{"compound": "Ca3BiVO7", "space_group": "I4mm", "method": "MACE-MPA-0 (machine-learned potential)", "conventional cell volume [Å³]": 343.3, "number of atoms in the cell": 24}
{"compound": "Ni8Sb", "space_group": "I4/mmm", "method": "PET-OMat-S (machine-learned potential)", "cell volume V (18 atoms) [Å³]": 210.1, "volume per atom [Å³]": 11.67}
{"compound": "GaBiO₂", "space_group": "#194", "method": "r²SCAN", "cell volume V (Z = 2) [Å³]": 115.8}
{"compound": "Ga₃PAsSb", "space_group": "#156", "method": "SevenNet-0 (machine-learned potential)", "unit cell volume [Å³]": 146.9, "number of atoms in the cell": 6}
{"compound": "tantalum monoarsenide", "space_group": "#194", "method": "PET-OMAD-S (machine-learned potential)", "volume of the unit cell (4 atoms) [Å³]": 68.37}
{"compound": "SnLaSbO₆", "space_group": "#149", "method": "r²SCAN", "volume of the conventional unit cell (Z = 1) [Å³]": 128.7}
{"compound": "Ag₂K₆IBr₃", "space_group": "#5", "method": "r²SCAN", "volume of the unit cell [Å³]": 943.7, "number of formula units Z": 2, "volume per atom [Å³]": 39.32}
{"compound": "ZnNi12O6(OH)8F6", "space_group": "C2/m", "method": "r²SCAN+U", "volume of the conventional unit cell (82 atoms) [Å³]": 731.4}
{"compound": "SnPbLa₂O₆", "space_group": "#148", "method": "r²SCAN", "unit cell volume (hexagonal axes, Z = 3) [Å³]": 479.4}
{"compound": "hexagonal moly disilicide", "method": "GGA-PBE", "unit cell volume [Å³]": 121.9, "number of formula units Z": 3}
{"compound": "BaTiO3", "space_group": "I4/m", "method": "GGA-PBE", "volume of the conventional unit cell [Å³]": 629.9, "number of formula units Z": 8}
{"compound": "LiTi", "space_group": "#129", "method": "OFR2", "unit cell volume [Å³]": 73.27, "number of atoms in the cell": 4, "volume per atom [Å³]": 18.32}
{"compound": "SnCa₄Sr₂GeO₂", "space_group": "#65", "method": "SevenNet-0 (machine-learned potential)", "cell volume (20 atoms) [Å³]": 475.2}
{"compound": "PtNd", "space_group": "#62", "method": "r²SCAN", "volume of the unit cell (8 atoms) [Å³]": 192.4}
{"compound": "2H-aluminum monophosphide", "method": "GGA-PBEsol", "conventional cell volume [Å³]": 81.73, "number of formula units Z": 2}
{"compound": "CuIn₃O", "space_group": "#127", "method": "MACE-MPA-0 (machine-learned potential)", "remark": "doubtful: it relaxed to a cell whose proportions differ from the given one's by over 8%", "conventional cell volume [Å³]": 158.5, "number of formula units Z": 2}